PET-OMAD-S+D3(BJ) (machine-learned potential) predicts that Mg₂Cd₂SeTe₃ in No. 42 has a cell volume of 985.8 Å³ and a number of formula units Z of 4.

r²SCAN gives Ag₂SrCaMg₂Si₂N₆ in No. 5 a unit cell volume of 358.2 Å³ and a number of formula units Z of 2.

HSE predicts that Lu3PtAu2 in P4/mmm has a cell volume V of 128.4 Å³ and a number of formula units Z of 1.

MACE-MPA-0 (machine-learned potential) gives HfGeO4 in P-4m2 a unit cell volume (Z = 1) of 64.71 Å³.